[r2SCAN] orthorhombic Hf₂RhPt (Cmcm, #63): electric field gradient (EFG) Vzz at rhodium nuclei = -6.51 ×10²¹ V/m², asymmetry parameter η of the Rh EFG tensor = 0.66
[r2SCAN] BaCoSn3 (I4mm): electric field gradient (EFG) Vzz at barium nuclei = 1.88 ×10²¹ V/m², asymmetry parameter η of the Ba EFG tensor = 0.10, Ba quadrupolar coupling constant CQ (absolute value) = 10.7 MHz, highest nuclear quadrupole resonance frequency of barium = 5.38 MHz, electric field gradient (EFG) Vzz at cobalt nuclei = -0.94 ×10²¹ V/m², asymmetry parameter η of the Co EFG tensor = 0.16
[r2SCAN+rVV10] rhombohedral Sn₄SbP₂ (R3̄m, #166): electric field gradient (EFG) Vzz at antimony nuclei = 8.28 ×10²¹ V/m², asymmetry parameter η of the Sb EFG tensor = 0.00, Sb quadrupolar coupling constant CQ (absolute value) = 109 MHz, highest nuclear quadrupole resonance frequency of antimony = 32.6 MHz, electric field gradient (EFG) Vzz at phosphorus nuclei = -1.05 ×10²¹ V/m², asymmetry parameter η of the P EFG tensor = 0.00
[r2SCAN] tetragonal Sr₂Ir₃ZnSi₄ (P4̄m2, #115): electric field gradient (EFG) Vzz at strontium nuclei = 3.41 ×10²¹ V/m², asymmetry parameter η of the Sr EFG tensor = 0.61, Sr quadrupolar coupling constant CQ (absolute value) = 25.1 MHz, highest nuclear quadrupole resonance frequency of strontium = 4.06 MHz, electric field gradient (EFG) Vzz at zinc nuclei = 1.13 ×10²¹ V/m², asymmetry parameter η of the Zn EFG tensor = 0.00